First-principles data

Formula; Space group; System; Method; Remark; Result
calcium magnesium sulfide Ca₄MgS₅; Immm, no. 71; -; DFT-r2SCAN; -; hole effective mass (harmonic mean over directions) 0.536 mₑ
AlGaHgTeS₂Se; P1, no. 1; -; r2SCAN+D3(BJ); -; hole effective mass (harmonic mean over directions) 0.402 mₑ
C₁₆H₂₂N₂O₄S; P1, no. 1; -; HLE17; -; hole effective mass (harmonic mean over directions) 2.693 mₑ
indium gallium oxide InGaO₃; Cmc2₁, no. 36; +2% biaxial strain in the (010) plane; rev-vdW-DF2; -; "hole effective mass (harmonic mean over directions) 1.558 mₑ; E_strained − E_unstrained 7.104 meV atom⁻¹; mean biaxial stress (tension positive) 4.550 GPa"
ScIn2AlN4; Amm2; -; MVS; doubtful; hole effective mass (harmonic mean over directions) 1.203 mₑ
Ag2SnS2Te; Cmc21; -; DFT-r2SCAN; -; hole effective mass (harmonic mean over directions) 0.229 mₑ
scandium silver sulfide ScAgS₂; P-3m1, no. 164; -; WC; -; hole effective mass (harmonic mean over directions) 0.351 mₑ
cubic perovskite HgCsF₃; -; -3.6% biaxial strain in the (111) plane; DFT-r2SCAN; doubtful; hole effective mass (harmonic mean over directions) 0.857 mₑ